Simulation summary

1. orthorhombic Ca2MgMoN4 (Pmn2_1), free carriers (electrons): HSE06 with spin–orbit coupling maximum PF/τ at room temperature 11 ×10¹⁰ W/(m K² s), maximum PF/τ at 600 K 26 ×10¹⁰ W/(m K² s), maximum PF/τ at 900 K 36 ×10¹⁰ W/(m K² s)
2. monoclinic Ca4LuO(BO3)3 (Cm), holes: r2SCAN with spin–orbit coupling (remark: The holes are so heavy that they may hop rather than move in bands, which the calculation assumes) maximum PF/τ at room temperature 7.6 ×10¹⁰ W/(m K² s), maximum PF/τ at 600 K 7.5 ×10¹⁰ W/(m K² s), maximum PF/τ at 900 K 7.4 ×10¹⁰ W/(m K² s)
3. orthorhombic Cu3SbS4 (Pmn2_1), free carriers (electrons): HSE06 with spin–orbit coupling largest ratio of power factor to scattering time at room temperature with a thermopower of at least 100 μV/K in magnitude 1.5 ×10¹⁰ W/(m K² s)
4. trigonal Ba3SrTa2O9 (P-3m1), holes: r2SCAN with spin–orbit coupling maximum PF/τ at room temperature 30 ×10¹⁰ W/(m K² s), maximum PF/τ at 600 K 42 ×10¹⁰ W/(m K² s), maximum PF/τ at 900 K 46 ×10¹⁰ W/(m K² s)
5. trigonal CaBPO5 (P3_121), free carriers (electrons): HSE06 with spin–orbit coupling maximum PF/τ at room temperature 3.0 ×10¹⁰ W/(m K² s), maximum PF/τ at 600 K 8.1 ×10¹⁰ W/(m K² s), maximum PF/τ at 900 K 14 ×10¹⁰ W/(m K² s)
6. RbAu3Se2 (P-3m1), holes: HSE06 with spin–orbit coupling largest ratio of power factor to scattering time at room temperature with a thermopower of at least 100 μV/K in magnitude 6.0 ×10¹⁰ W/(m K² s)
7. cubic Ba2PrSbO6 (Fm-3m), free carriers (electrons): r2SCAN with spin–orbit coupling largest ratio of power factor to scattering time at room temperature with a thermopower of at least 100 μV/K in magnitude 3.6 ×10¹⁰ W/(m K² s)
8. Zr3SnO8 (P-43m), holes: HSE06 with spin–orbit coupling maximum PF/τ at room temperature 42 ×10¹⁰ W/(m K² s), maximum PF/τ at 600 K 59 ×10¹⁰ W/(m K² s), maximum PF/τ at 900 K 66 ×10¹⁰ W/(m K² s)
9. monoclinic Ba2Cd2As3 (C2/m), free carriers (electrons): HSE06 with spin–orbit coupling maximum PF/τ at room temperature 6.1 ×10¹⁰ W/(m K² s), maximum PF/τ at 600 K 12 ×10¹⁰ W/(m K² s), maximum PF/τ at 900 K 17 ×10¹⁰ W/(m K² s)
10. monoclinic La4TiO4Se4 (C2/m), free carriers (electrons): HSE06 with spin–orbit coupling maximum PF/τ at room temperature 16 ×10¹⁰ W/(m K² s), maximum PF/τ at 600 K 22 ×10¹⁰ W/(m K² s), maximum PF/τ at 900 K 24 ×10¹⁰ W/(m K² s)
11. rhombohedral Ag2HfTeO6 (R3), holes: HSE06 with spin–orbit coupling maximum PF/τ at room temperature 25 ×10¹⁰ W/(m K² s), maximum PF/τ at 600 K 29 ×10¹⁰ W/(m K² s), maximum PF/τ at 900 K 28 ×10¹⁰ W/(m K² s)
12. rhombohedral CdIn4As4S (R3m), holes: HSE06 with spin–orbit coupling maximum PF/τ at room temperature 2.6 ×10¹⁰ W/(m K² s), maximum PF/τ at 600 K 8.6 ×10¹⁰ W/(m K² s)
13. orthorhombic CuGaSeS (I2_12_12_1), free carriers (electrons): HSE06 with spin–orbit coupling maximum PF/τ at room temperature 1.6 ×10¹⁰ W/(m K² s), maximum PF/τ at 600 K 4.2 ×10¹⁰ W/(m K² s), maximum PF/τ at 900 K 7.5 ×10¹⁰ W/(m K² s)
14. scheelite-type CaWO4, free carriers (electrons): r2SCAN with spin–orbit coupling maximum PF/τ at room temperature 8.6 ×10¹⁰ W/(m K² s), maximum PF/τ at 600 K 16 ×10¹⁰ W/(m K² s), maximum PF/τ at 900 K 18 ×10¹⁰ W/(m K² s)
15. rhombohedral Ga3VO7 (R3m), free carriers (electrons): r2SCAN with spin–orbit coupling (remark: The electrons are so heavy that they may hop rather than move in bands, which the calculation assumes) maximum PF/τ at room temperature 20 ×10¹⁰ W/(m K² s), maximum PF/τ at 600 K 18 ×10¹⁰ W/(m K² s), maximum PF/τ at 900 K 14 ×10¹⁰ W/(m K² s)
16. monoclinic Ag2AuAlF6 (C2/m), free carriers (electrons): HSE06 with spin–orbit coupling maximum PF/τ at room temperature 10 ×10¹⁰ W/(m K² s), maximum PF/τ at 600 K 26 ×10¹⁰ W/(m K² s), maximum PF/τ at 900 K 40 ×10¹⁰ W/(m K² s)
17. cubic TiRuRhGa (F-43m), free carriers (electrons): r2SCAN with spin–orbit coupling (remark: The undoped crystal's own electrons and holes change the coefficient by 10 μV/K or more up to 10²¹ per cm³ at 300 K, up to 10²¹ at 600 K and up to 10²¹ at 900 K, and the second set's often at heavier doping and lower temperature too. Those values hang on the overlap, and on giving electrons and holes the same relaxation time. HSE06 gives these bands a gap of 0.09 eV) maximum PF/τ at room temperature 17 ×10¹⁰ W/(m K² s), maximum PF/τ at 600 K 38 ×10¹⁰ W/(m K² s), maximum PF/τ at 900 K 42 ×10¹⁰ W/(m K² s)
18. VFe4AlSi2 (R-3m), electrons: r2SCAN with spin–orbit coupling (remark: The undoped crystal's own electrons and holes change the coefficient by 10 μV/K or more up to 10¹⁹ per cm³ at 600 K and up to 10²⁰ at 900 K, and the second set's often at heavier doping and lower temperature too. Those values, of which some even have their sign reversed, hang on the gap, and on giving electrons and holes the same relaxation time) maximum PF/τ at room temperature 39 ×10¹⁰ W/(m K² s), maximum PF/τ at 600 K 47 ×10¹⁰ W/(m K² s), maximum PF/τ at 900 K 45 ×10¹⁰ W/(m K² s)
19. tetragonal NdOBr (P4/nmm), free carriers (electrons): HSE06 maximum PF/τ at room temperature 39 ×10¹⁰ W/(m K² s), maximum PF/τ at 600 K 85 ×10¹⁰ W/(m K² s), maximum PF/τ at 900 K 110 ×10¹⁰ W/(m K² s)
20. orthorhombic BiAsS3 (Pnma), free carriers (electrons): HSE06 with spin–orbit coupling maximum PF/τ at room temperature 9.0 ×10¹⁰ W/(m K² s), maximum PF/τ at 600 K 19 ×10¹⁰ W/(m K² s), maximum PF/τ at 900 K 26 ×10¹⁰ W/(m K² s)
21. antifluorite Rb2S (Fm-3m), holes: HSE06 with spin–orbit coupling maximum PF/τ at room temperature 30 ×10¹⁰ W/(m K² s), maximum PF/τ at 600 K 37 ×10¹⁰ W/(m K² s), maximum PF/τ at 900 K 36 ×10¹⁰ W/(m K² s)
22. β′-MoO3 (P21/c), holes: HSE06 with spin–orbit coupling maximum PF/τ at room temperature 19 ×10¹⁰ W/(m K² s), maximum PF/τ at 600 K 34 ×10¹⁰ W/(m K² s), maximum PF/τ at 900 K 46 ×10¹⁰ W/(m K² s)
23. ZrCuSiAs-type LaZnAsO (P4/nmm), free carriers (electrons): r2SCAN with spin–orbit coupling (remark: The undoped crystal's own electrons and holes change the coefficient by 10 μV/K or more up to 10¹⁸ per cm³ at 900 K, and the second set's often at heavier doping and lower temperature too. Those values hang on the gap, and on giving electrons and holes the same relaxation time. r2SCAN usually makes a gap too narrow. HSE06 gives these bands a gap of 1.21 eV) maximum PF/τ at room temperature 3.1 ×10¹⁰ W/(m K² s), maximum PF/τ at 600 K 8.7 ×10¹⁰ W/(m K² s), maximum PF/τ at 900 K 15 ×10¹⁰ W/(m K² s)
24. monoclinic MgGe2O5 (C2/c), holes: r2SCAN with spin–orbit coupling maximum PF/τ at room temperature 14 ×10¹⁰ W/(m K² s), maximum PF/τ at 600 K 26 ×10¹⁰ W/(m K² s), maximum PF/τ at 900 K 29 ×10¹⁰ W/(m K² s)